First-principles data

BaLa2In2O7 (barium lanthanum indium oxide) in No. 136, tin-on-indium substitution
functional: r²SCAN with HSE06 band edges
remark: further charges may be stable
unpaired electrons (charge +1): 0.00
unpaired electrons (charge 0): 1

Cu5In intermetallic in No. 189
functional: r2SCAN
volume: 13.0 Å³ per atom

In5GaAlP7 (indium gallium aluminum phosphide) in No. 160, -1.2% biaxial strain in the (0001) plane
functional: r2SCAN
strain normal to the (0001) plane: 0.642 %

CdZn3S2Se2 in Cmm2, on the lattice of PbZn3S2Se2
functional: r2SCAN
hole mass (harmonic mean over directions): 0.377 m_e

CdZnSe2 (cadmium zinc selenide) in No. 160
functional: r²SCAN and r²SCAN+rVV10
remark: signs depend on the cell's orientation
electrons' part of the Pockels coefficient (r33): -3.87 pm/V
electrons' part of the Pockels coefficient (r22): 1.84 pm/V
electrons' part of the Pockels coefficient (r51): 1.10 pm/V
electrons' part of the Pockels coefficient (r13): 1.12 pm/V

HfSn2GeO8 in Cm, neutral O vacancy (site 1 of 8), 36-atom cell, from the pure elements
functional: LDA
remark: doubtful: it includes the strain energy of another functional's geometry
formation energy: 4.52 eV

C5H9Br4Hg2NO2 in P1, on the lattice of C5H9Cl4Hg2NO2
functional: r²SCAN+D3(BJ)
hole mass (harmonic mean over directions): 1.318 m_e

Sr2MnZrS5 (strontium manganese zirconium sulfide) in No. 36
functional: r²SCAN and PBEsol+U
largest longitudinal e: 0.95 C/m²
largest longitudinal d: 21.7 pC/N
largest shear d: 18.4 pC/N
size of hydrostatic d: 16.9 pC/N
largest longitudinal g: 118 mV m/N
largest thickness coupling k2: 9.8 %